Calculated properties

Within PBE+D3(BJ), Li2CaSiO4 [P-3m1] is found to have a cell volume (8 atoms) of 85.90 Å³. ZrNiGe2Si2 [F222] was studied in DFT-LDA, where its cell volume (24 atoms) equals 362.7 Å³. Within DFT (PBE), Ca4In2N [I41/amd] is found to have a cell volume (28 atoms) of 707.3 Å³. TlCl2 [I-42m] was studied in r2SCAN+rVV10, where its cell volume (Z = 4) equals 390.4 Å³. PbSe2 [P-3m1] was studied in r2SCAN+rVV10, where its cell volume (Z = 1) equals 77.82 Å³. Ga5N2As3 [Imm2] was studied in DFT (PBEsol), where its cell volume (20 atoms) equals 347.7 Å³. Within DFT (PBEsol), GaAl3Sb3As [Pm] is found to have a cell volume of 219.6 Å³, a number of atoms in the cell of 8 and a volume per atom of 27.45 Å³. Pd2GaAl2 [P-3m1] was studied in SevenNet-l3i5 (machine-learned potential), where its cell volume equals 82.91 Å³ and its number of formula units Z equals 1. NiGaGe [P4/nmm] was studied in SG4, where its cell volume equals 85.76 Å³ and its number of atoms in the cell equals 6. Al was studied in DFT-LDA, where its cell volume (4 atoms) equals 63.31 Å³. Ga2Al3As5 [I-4m2] was studied in r2SCAN meta-GGA, where its cell volume equals 456.7 Å³ and its number of formula units Z equals 2. Mg7ZnS6SeTe [Cm] was studied in DFT (PBE), where its cell volume (32 atoms) equals 796.7 Å³ and its volume per atom equals 24.90 Å³. Within DFT (PBEsol), Cd2Zn2S3Te [P3m1] is found to have a cell volume of 192.9 Å³ and a number of formula units Z of 1. Within PET-MAD-S 1.6 (machine-learned potential), PbZrS3 [Pnma] is found to have a cell volume (Z = 4) of 493.6 Å³ and a volume per atom of 24.68 Å³. SrHg [Pm-3m] was studied in MACE-MPA-0 (machine-learned potential), where its cell volume (2 atoms) equals 65.57 Å³ and its volume per atom equals 32.79 Å³. Within r2SCAN meta-GGA, Cu5ZnGa2 [I4/mmm] is found to have a cell volume of 200.3 Å³ and a number of atoms in the cell of 16. Within PET-OMAD-S (machine-learned potential), CoNiGe2 [Pmc21] is found to have a cell volume (Z = 2) of 103.1 Å³. Within r2SCAN+U, KMnF4 [C2/c] is found to have a cell volume of 342.7 Å³ and a number of formula units Z of 4. NbO2 [I41/amd] was studied in DFT (PBE), where its cell volume equals 144.2 Å³, its number of formula units Z equals 4 and its volume per atom equals 12.01 Å³. LaCo2As2 [Fmmm] was studied in r2SCAN meta-GGA, where its cell volume equals 344.9 Å³ and its number of atoms in the cell equals 20. Within r2SCAN meta-GGA, YCu4As2 [P42/mnm] is found to have a cell volume (14 atoms) of 214.2 Å³. BaLa4Se6 [Cmcm] was studied in r2SCAN+rVV10, where its cell volume (44 atoms) equals 1351 Å³. Mg5STe4 [I4/mmm] was studied in DFT (PBE), where its cell volume equals 501.8 Å³, its number of formula units Z equals 2 and its volume per atom equals 25.09 Å³. WO3 [Pna21] was studied in r2SCAN+D4, where its cell volume (16 atoms) equals 210.7 Å³ and its volume per atom equals 13.17 Å³. Within DFT (PBEsol), chalcopyrite CuGaSe2 is found to have a cell volume of 347.4 Å³ and a number of atoms in the cell of 16. FeCoS2 [R-3m] was studied in PET-OMat-S (machine-learned potential), where its cell volume (hexagonal axes) equals 165.1 Å³ and its number of atoms in the cell equals 12. Within SevenNet-l3i5 (machine-learned potential), Hf2Ta2NbC5 [R-3m] is found to have a cell volume (hexagonal axes, Z = 3) of 353.6 Å³. Mo2(ClF6)(PF6)F12 [Fm-3m] was studied in optB86b-vdW, where its cell volume equals 1920 Å³, its number of formula units Z equals 4 and its volume per atom equals 17.14 Å³. Zr2MnRh [P4/mmm] was studied in r2SCAN meta-GGA, where its cell volume equals 67.05 Å³ and its number of atoms in the cell equals 4. Nb2MoReSe8 [P3m1] was studied in SCAN+rVV10, where its cell volume equals 256.8 Å³ and its number of formula units Z equals 1. CuCd2GaTe4 [I-42m] was studied in HSE06 hybrid DFT, where its cell volume equals 501.9 Å³ and its number of atoms in the cell equals 16. SbTe4 [P4/mcc] was studied in DFT (PBE), where its cell volume equals 338.5 Å³, its number of atoms in the cell equals 10 and its volume per atom equals 33.85 Å³.